Calculated properties

AgAu2 (Pnma) was studied in r2SCAN meta-GGA, where its average QTAIM charge of Ag equals 0.26 e and its average QTAIM charge of Au equals -0.13 e.